First-principles data

## Ca4Ta2O9 (space group P-3c1, no. 165)
r2SCAN results
share of the positive part of the expansion at 300 K that modes with a negative Grüneisen parameter cancel, by r2SCAN: 1 %
mean linear thermal expansion at 300 K in the full quasi-harmonic approximation by r2SCAN: 8.3 10⁻⁶/K

## CaPd2As2 (space group I4/mmm, no. 139)
r2SCAN results
share of the positive part of the expansion at 300 K that modes with a negative Grüneisen parameter cancel, by r2SCAN: 0.00 %
mean linear thermal expansion at 300 K in the full quasi-harmonic approximation by r2SCAN: 19.6 10⁻⁶/K